First-principles data

With r2SCAN, we obtain for La2Rh2Zn3 (C2/m) an energy above hull of 26 meV/atom, a cohesive energy of 3.94 eV/atom, a states at Fermi level of 0.47 per eV per atom, an unenhanced Sommerfeld coefficient of 7.77 mJ/(mol K²) and a density of 8.01 g/cm³.
Calculations on CeTeS (Pnma) with r2SCAN+rVV10 yield an energy above hull of 85 meV/atom, a cohesive energy of 5.09 eV/atom, a states at Fermi level of 0.39 per eV per atom, an unenhanced Sommerfeld coefficient of 2.79 mJ/(mol K²), a density of 6.64 g/cm³ and a formation energy with spin-orbit coupling of -1.788 eV/atom.
With r2SCAN, we obtain for MgAu5Zn (P4/mmm) an energy above hull of 27 meV/atom, a cohesive energy of 3.18 eV/atom, a states at Fermi level of 0.29 per eV per atom, an unenhanced Sommerfeld coefficient of 4.83 mJ/(mol K²), a density of 14.41 g/cm³ and a formation energy with spin-orbit coupling of -0.285 eV/atom.
With r2SCAN, we obtain for Ti2Cu3 (P4/nmm) an energy above hull of 2 meV/atom, a cohesive energy of 4.35 eV/atom, a states at Fermi level of 0.30 per eV per atom, an unenhanced Sommerfeld coefficient of 3.55 mJ/(mol K²) and a density of 7.02 g/cm³.
Calculations on Ti2VPt9 (P4/mmm) with r2SCAN yield an energy above hull of 0.0 meV/atom, a cohesive energy of 6.22 eV/atom, a states at Fermi level of 0.43 per eV per atom, an unenhanced Sommerfeld coefficient of 12.2 mJ/(mol K²), a density of 17.54 g/cm³ and a formation energy with spin-orbit coupling of -0.769 eV/atom.
With r2SCAN, we obtain for LiScGe (P-62m) an energy above hull of 0.0 meV/atom, a cohesive energy of 3.90 eV/atom, a states at Fermi level of 0.08 per eV per atom, an unenhanced Sommerfeld coefficient of 0.57 mJ/(mol K²) and a density of 3.95 g/cm³.
With r2SCAN, we obtain for Ti2ZnAl3 (Cmmm) an energy above hull of 0.0 meV/atom, a cohesive energy of 4.03 eV/atom, a states at Fermi level of 0.48 per eV per atom, an unenhanced Sommerfeld coefficient of 6.72 mJ/(mol K²) and a density of 4.33 g/cm³.
Calculations on NbRhGa (P-62m) with r2SCAN yield an energy above hull of 26 meV/atom, a cohesive energy of 5.51 eV/atom, a states at Fermi level of 0.51 per eV per atom, an unenhanced Sommerfeld coefficient of 3.63 mJ/(mol K²) and a density of 9.63 g/cm³.